{"compound": "(Li₂O)₀.₂₄₇(B₂O₃)₀.₇₅₃ glass", "method": "r²SCAN+rVV10", "remark": "a learned potential made the glass", "electronic dielectric constant": 2.37, "static permittivity ε_s": 5.53}
{"compound": "Ba₄GeSiS₈", "space_group": "Pmc2₁, No. 26", "system": "(110) slab, outermost layer 2 S (out of Ba₂GeSiS₄), subsurface Ba₂GeSiS₂ (out of Ba₂GeSiS₄) and 3 S, from the bulk band edges", "method": "HSE", "surface ionization energy [eV]": 7.11}
{"compound": "layered double perovskite CdBi₂Cs₄Cl₁₂", "method": "r²SCAN+rVV10", "phonon free energy at 50 K [meV/atom]": 18, "phonon free energy at 100 K [meV/atom]": 9, "phonon free energy at 200 K [meV/atom]": -24, "phonon free energy at 298 K [meV/atom]": -68, "phonon free energy at 600 K [meV/atom]": -246, "phonon free energy at 1000 K [meV/atom]": -543}
{"compound": "C₈H₆O₄", "space_group": "P1̄, No. 2", "method": "r²SCAN+rVV10", "formation energy relative to the convex hull [meV/atom]": 240, "cohesive energy [eV atom⁻¹]": 5.25, "density [g/cm³]": 1.69}
{"compound": "fergusonite lutetium niobate", "space_group": "C2/c, No. 15", "system": "uniaxially strained by -1% along [010]", "method": "HSE12s+SOC", "calculated band-gap energy [eV]": 5.59}
{"compound": "In₃Co₂Zr₃", "space_group": "P6̄2m, No. 189", "method": "r²SCAN", "C11 [GPa]": 197, "C12 [GPa]": 74.6, "C13 [GPa]": 78.0, "C33 [GPa]": 172, "C44 [GPa]": 76.0}
{"compound": "CaNaB₅O₉", "space_group": "P2₁/c, No. 14", "method": "r²SCAN shifted to the HSE06 gap", "refractive index extrapolated to infinite wavelength": 1.59, "ε_inf": 2.51, "refractive index n (λ = 589 nm)": 1.60, "Δn (long-wavelength limit)": 0.050, "birefringence at a wavelength of 589 nm": 0.052, "Abbe number (ν_d)": 80}
{"compound": "CaAl2O4", "space_group": "P6322", "method": "HSE", "calculated band-gap energy [eV]": 4.82}
{"compound": "Au₂Pd₉Y", "space_group": "P4/mmm, No. 123", "method": "r²SCAN", "atomic volume [Å^3/atom]": 16.1}
{"compound": "Sr2Pt4InSb3", "space_group": "P-4m2", "method": "r²SCAN", "real part of the dielectric function at 633 nm": -2.8, "imaginary relative permittivity (2nk) at 633 nm": 14}
{"compound": "AgBSiO₄", "space_group": "I4̄, No. 82", "method": "MS-PBEl", "atomic volume [Å^3/atom]": 11.5}
{"compound": "MgY₂Ca", "space_group": "P4mm, No. 99", "method": "r²SCAN", "unscreened Drude ħω_p [eV]": 2.40, "smallest eigenvalue of the unscreened plasma frequency tensor [eV]": 2.09, "energy of the lowest-lying plasmon [eV]": 10.70, "LSPR quality factor −ε′/ε″ (λ = 633 nm)": 0.24, "solar absorptivity of the opaque material [%]": 41, "visible light transmittance of a 10 nm film [%]": 32}
{"compound": "Y₂SCl₄", "space_group": "C2/c, No. 15", "method": "r²SCAN shifted to the HSE06 gap", "direct optical absorption onset E_onset at 1 μm⁻¹ [eV]": 4.61, "calculated absorption threshold measured from the band-gap energy [eV]": 0.02, "direct optical absorption onset E_onset at 10 μm⁻¹ [eV]": 4.79, "α at 589 nm (direct transitions only) [per μm]": 0.00, "theoretical maximum power conversion efficiency of a 0.5 μm thick solar cell from direct absorption [%]": 0.0}
{"compound": "barium zincate (BaZnO₂)", "space_group": "R3̄m, No. 166", "method": "HSE", "median of the optical transition energies [eV]": 9.185}
{"compound": "CuRuZr₂", "space_group": "P4/mmm, No. 123", "method": "r²SCAN", "zirconium electric field gradient (V_zz) [×10²¹ V/m²]": 4.88, "Zr quadrupolar asymmetry parameter η_Q": 0.65, "Zr quadrupolar coupling constant C_Q (absolute value) [MHz]": 20.8, "frequency of the uppermost Zr NQR line [MHz]": 5.82, "ruthenium electric field gradient (V_zz) [×10²¹ V/m²]": -1.16, "Ru quadrupolar asymmetry parameter η_Q": 0.00}
{"compound": "CrVO3", "space_group": "P1", "method": "r²SCAN+U", "formation energy relative to the convex hull [meV/atom]": 9, "density [g/cm³]": 5.05}
{"compound": "LiZnPS4", "space_group": "I-4", "method": "r²SCAN", "static dielectric constant κ": 7.2}
{"compound": "PuBaRb₂F₈", "space_group": "I4̄m2, No. 119", "method": "r²SCAN", "valence-band effective DOS at room temperature [per cm³]": 1.2e+21, "splitting between the top valence band and the next same-spin band [eV]": 0.14, "depth of the opposite-spin valence-band top below the VBM [eV]": 1.80}
{"compound": "CdMgEu₁₀", "space_group": "I4/mmm, No. 139", "method": "r²SCAN", "formation enthalpy [eV atom⁻¹]": -0.10}
{"compound": "In₃La₇", "space_group": "Immm, No. 71", "method": "r²SCAN", "d_NN(La–La) [angstrom]": 3.15, "shortest La–In distance [angstrom]": 3.21}
{"compound": "CaAl2Si2-type Mg₂BaAs₂", "method": "r²SCAN+rVV10", "Ba c-axis RMS displacement at 298 K [angstrom]": 0.095, "rms vibrational amplitude of barium in a direction perpendicular to c at 298 K [angstrom]": 0.094, "Mg c-axis RMS displacement at 298 K [angstrom]": 0.094, "rms vibrational amplitude of magnesium in a direction perpendicular to c at 298 K [angstrom]": 0.100, "As c-axis RMS displacement at 298 K [angstrom]": 0.086, "rms vibrational amplitude of arsenic in a direction perpendicular to c at 298 K [angstrom]": 0.087}
{"compound": "SiC₂N₄ (100)/Na₂PtO₂ (010) interface", "method": "r²SCAN+rVV10", "closest atomic contact across the interface [angstrom]": 2.37}
{"compound": "orthorhombic dicalcium silicide", "system": "Si interstitial (Siᵢ), in the growth limit that most favours this defect", "method": "r²SCAN with HSE06 band edges", "ΔE_f(q = +3) with the Fermi energy at the VBM [eV]": 2.32, "ΔE_f(q = +2) with the Fermi energy at the VBM [eV]": 1.68, "ΔE_f(q = +1) with the Fermi energy at the VBM [eV]": 1.71, "ΔE_f(q = 0) with the Fermi energy at the VBM [eV]": 2.12}
{"compound": "Ca2RhGa7", "space_group": "P-4m2", "method": "r²SCAN", "real part of the dielectric function at 633 nm": 0.73, "imaginary relative permittivity (2nk) at 633 nm": 34}
{"compound": "W₄VTa₃", "space_group": "Cmmm, No. 65", "method": "HISS+SOC", "near-Fermi-level density of states (DOS, window half-width ≈ 0.2 eV) [states/eV per atom]": 0.670}
{"compound": "InScMnTe₃", "space_group": "P2₁/m, No. 11", "method": "r²SCAN+rVV10", "average Bader charge of Mn [e]": 0.85, "average Bader charge of Sc [e]": 1.68, "average Bader charge of In [e]": 0.58, "average Bader charge of Te [e]": -1.04}
{"compound": "BiPdSe", "space_group": "P2₁3, No. 198", "method": "r²SCAN+SOC", "remark": "doubtful: it includes the strain energy of another functional's geometry", "formation enthalpy [eV atom⁻¹]": -0.37}
{"compound": "theta-aluminum oxide", "space_group": "C2/m, No. 12", "system": "defect pair of a substitutional Hf impurity at the Al site and a substitutional N impurity at the O site (Hf_Al–N_O)", "method": "r²SCAN", "lowest calculated energy vs. the NN pair (charge 0, separation 3.5 Å) [eV]": 0.46, "lowest calculated energy vs. the NN pair (charge 0, separation 4.37 Å) [eV]": 0.62}
{"compound": "In₃Te₂Se₂", "space_group": "C2/m, No. 12", "method": "r²SCAN+rVV10", "formation enthalpy [eV atom⁻¹]": -0.51}
{"compound": "YIn2Al", "space_group": "P4/mmm", "method": "r²SCAN", "aluminum electric field gradient (V_zz) [×10²¹ V/m²]": 2.39, "Al quadrupolar asymmetry parameter η_Q": 0.00, "Al quadrupolar coupling constant C_Q (absolute value) [MHz]": 8.49, "frequency of the uppermost Al NQR line [MHz]": 2.55}
{"compound": "Ni₃FeAs₂", "space_group": "P1̄, No. 2", "method": "r²SCAN", "calculated band-gap energy [eV]": 0.00}
{"compound": "wurtzite zinc(II) oxide", "space_group": "P6₃mc, No. 186", "system": "Mg at an interstitial site (Mgᵢ), in the growth limit that most favours this defect", "method": "r²SCAN with HSE06 band edges", "remark": "further charges may be stable", "ΔE_f(q = +2) with the Fermi energy at the VBM [eV]": -1.71, "ΔE_f(q = +1) with the Fermi energy at the VBM [eV]": 0.68, "ΔE_f(q = 0) with the Fermi energy at the VBM [eV]": 3.18}